Simulation summary

| crystal | symmetry | functional | result |
|---|---|---|---|
| rhombohedral AsIYb2 | R-3m, #166 | r2SCAN+rVV10 | unit cell volume (hexagonal axes) 338.3 Å³; number of atoms in the cell 12 |
| cubic CuLuPdSn | F-43m, #216 | r2SCAN+SOC | volume of the unit cell (16 atoms) 285.7 Å³ |
| monoclinic Mo3S12W | Pm, #6 | rVV10 | volume of the unit cell 398.3 Å³; number of formula units Z 1 |
| marcasite FeTe2 | Pnnm | DFT (r2SCAN) | cell volume (Z = 2) 127.1 Å³ |
| Mn3Co13 | Cmm2 | MACE-MPA-0 (machine-learned potential) | volume of the conventional unit cell 350.2 Å³; number of atoms in the cell 32 |
| tetragonal Bi2Ca2SSr2 | I4/mmm, #139 | PET-MAD-S 1.6 (machine-learned potential) | unit cell volume (14 atoms) 481.8 Å³ |
| tetragonal AlCaPt | P4/nmm, #129 | hybrid DFT (HSE06) | conventional cell volume (Z = 2) 127.6 Å³; volume per atom 21.26 Å³ |
| orthorhombic BiCl6Sb | Pmn21, #31 | DFT (r2SCAN) | volume of the conventional unit cell 471.8 Å³; number of atoms in the cell 16; volume per atom 29.49 Å³ |
| orthorhombic Cs2S4W | Pnma, #62 | HSE06+D3 | volume of the unit cell 892.9 Å³; number of atoms in the cell 28 |
| Cu2PtZrO5 | Pnma | DFT (r2SCAN) | volume of the conventional unit cell (36 atoms) 439.6 Å³ |
| Ba2TlVO6 | R-3 | DFT-PBEsol | unit cell volume (hexagonal axes, 30 atoms) 412.8 Å³ |
| YPS4 | I41/acd | hybrid DFT (HSE06) | conventional cell volume (96 atoms) 2206 Å³ |
| monoclinic Ca8Pd2Pt | Cm, #8 | DFT (r2SCAN) | cell volume 677.6 Å³; number of formula units Z 2 |
| VCo2Sn | Fm-3m | DFT-PBEsol | unit cell volume (16 atoms) 209.1 Å³ |
| monoclinic AgGaIn5 | C2/c, #15 | DFT (r2SCAN) | conventional cell volume 672.0 Å³; number of formula units Z 4 |
| monoclinic N2OZr2 | C2/m, #12 | r2SCAN+D3(BJ)-ATM | cell volume 278.0 Å³; number of formula units Z 4 |